{"compound": "Hg2Ge", "space_group": "Fm-3m, cubic", "method": "PET-OMAD-S (machine-learned potential)", "unit cell volume (Z = 4) [Å³]": 283.9}
{"compound": "FrAu3S2", "space_group": "P-3m1, trigonal", "method": "PET-MAD-S 1.6 (machine-learned potential)", "unit cell volume [Å³]": 185.3, "number of formula units Z": 1}
{"compound": "CaRhAuSi2", "space_group": "I-4m2, tetragonal", "method": "DFT (r2SCAN)", "unit cell volume (10 atoms) [Å³]": 175.7, "volume per atom [Å³]": 17.57}
{"compound": "CsKSiF2Br2Cl2", "space_group": "F222, orthorhombic", "method": "DFT (PBEsol)", "unit cell volume (Z = 4) [Å³]": 979.3}
{"compound": "TaNb2Ru", "space_group": "F-43m, cubic", "method": "DFT (r2SCAN)", "unit-cell volume [Å³]": 265.7, "number of atoms in the cell": 16}
{"compound": "cadmium tin diphosphide chalcopyrite", "method": "r2SCAN+rVV10", "unit cell volume (Z = 4) [Å³]": 403.5, "volume per atom [Å³]": 25.22}
{"compound": "Ga4AsP3", "space_group": "P-43m, cubic", "method": "DFT (PBEsol)", "volume of the unit cell (8 atoms) [Å³]": 165.5}
{"compound": "Ag2CuPS4", "space_group": "Ama2, orthorhombic", "method": "DFT (PBEsol)", "volume of the conventional unit cell [Å³]": 614.1, "number of formula units Z": 4}
{"compound": "γ-magnesium orthogermanate", "method": "revTPSS", "unit cell volume (56 atoms) [Å³]": 567.6}
{"compound": "Mg2RuCl6", "space_group": "C2/m, monoclinic", "method": "r2SCANh", "volume of the conventional unit cell [Å³]": 402.8, "number of formula units Z": 2}
{"compound": "CdZnSeTe", "space_group": "P3m1, trigonal", "method": "DFT (PBE)", "volume of the unit cell [Å³]": 118.7, "number of formula units Z": 1, "volume per atom [Å³]": 29.67}
{"compound": "Ba3SrIr2O9", "space_group": "P-3m1", "method": "MACE-MPA-0 (machine-learned potential)", "unit cell volume (15 atoms) [Å³]": 249.3, "volume per atom [Å³]": 16.62}
{"compound": "CoCuAl2", "space_group": "Cmme, orthorhombic", "method": "hybrid DFT (HSE06)", "conventional cell volume (16 atoms) [Å³]": 194.1}
{"compound": "MgScIrCu", "space_group": "F-43m, cubic", "method": "mBEEF", "unit cell volume (16 atoms) [Å³]": 252.3, "volume per atom [Å³]": 15.77}
{"compound": "Sc6N5", "space_group": "C2/m, monoclinic", "method": "DFT (r2SCAN)", "conventional cell volume (Z = 2) [Å³]": 276.2}
{"compound": "Mo3Ru", "space_group": "Immm, orthorhombic", "method": "hybrid DFT (HSE06)", "cell volume [Å³]": 119.5, "number of atoms in the cell": 8}